Calculated properties

At the PET-MAD-S 1.6 (machine-learned potential) level, calcium mercury hydride (CaHgH3) [R3c, no. 161] shows a unit cell volume (hexagonal axes) of 421.4 Å³ and a number of atoms in the cell of 30.

According to r²SCAN, the Dy-Mn compound DyMn2 [Fd-3m, no. 227] has a volume of the conventional unit cell (24 atoms) of 477.4 Å³ and a volume per atom of 19.89 Å³.

According to r2SCAN+SOC, the Pd-Ru compound PdRu8 [I4/mmm, no. 139] has a volume of the conventional unit cell of 246.4 Å³ and a number of atoms in the cell of 18.

According to r²SCAN, PdSi15C16 [Cm, no. 8] has a unit cell volume (Z = 2) of 675.2 Å³.

According to PBE, the Tm-Fe-Sn compound TmFe6Sn6 [P6/mmm, no. 191] has a unit cell volume (Z = 1) of 226.3 Å³.

According to r²SCAN, the Ca-Au-In compound Ca8AuIn2 [C2/m, no. 12] has a unit cell volume of 711.5 Å³ and a number of formula units Z of 2.

According to PBEsol, Ag4CaCdN2I2 [I4/mmm] (remark: doubtful) has a volume of the unit cell of 384.6 Å³ and a number of formula units Z of 2.

At the r²SCAN level, the Mo-Ni compound MoNi5 [Cmmm, no. 65] shows a unit-cell volume of 134.4 Å³ and a number of atoms in the cell of 12.

At the HSE06 level, Na2CdSiSeS3 [Cm, no. 8] shows a conventional cell volume of 350.2 Å³ and a number of formula units Z of 2.

At the r²SCAN level, NaHg3 [Pm-3m] shows a volume of the unit cell of 100.1 Å³, a number of formula units Z of 1 and a volume per atom of 25.01 Å³.

At the EAM (force field) level, the Ti-Mo compound TiMo [Imma, no. 74] shows a cell volume V of 131.9 Å³ and a number of atoms in the cell of 8.

At the r²SCAN level, yttrium manganese nitride (Y4MnN5) [I4/m, no. 87] shows a unit cell volume of 275.6 Å³ and a number of atoms in the cell of 20.